Simulation summary

Ba₂SeS (space group R3̄m, no. 166); HSE; enthalpy of formation -2.3 eV atom⁻¹
potassium chromium bromide (K₂CrBr₄) (space group P1̄, no. 2); r²SCAN+rVV10; enthalpy of formation -1.5 eV atom⁻¹
rubidium potassium sulfide (Rb₂K₄S₃) (space group Amm2, no. 38); r²SCAN+rVV10; enthalpy of formation -1.3 eV atom⁻¹
La2YAuO4 (space group P4/mmm); GGA-PBE; enthalpy of formation -2.9 eV atom⁻¹
Cu2ZnAl2 (space group P-3m1); r²SCAN; enthalpy of formation -0.2 eV atom⁻¹
Sr-Cd-Ga compound SrCd₂Ga₂ (space group I4/mmm, no. 139); r²SCAN; enthalpy of formation -0.4 eV atom⁻¹
ScTa₂B₂O (space group Cmmm, no. 65); GGA-PBE; enthalpy of formation -1.3 eV atom⁻¹
calcium iridium tantalum oxide (Ca₂IrTaO₆) (space group R3̄, no. 148); r²SCAN; enthalpy of formation -2.7 eV atom⁻¹
Cs4Fe4O7F2 (space group P321); r²SCAN; enthalpy of formation -2.0 eV atom⁻¹
C11b NbSi2 (space group I4/mmm); r²SCAN+rVV10; enthalpy of formation -0.4 eV atom⁻¹ [lab value: NbSi2 (P6222): formation enthalpy -32.1 kcal/mol (298 K)]
AgCuAl (space group F-43m); revPBE; enthalpy of formation 0.1 eV atom⁻¹
Mn-Co compound Mn₂Co (space group I4/mmm, no. 139); r²SCAN; enthalpy of formation -0.2 eV atom⁻¹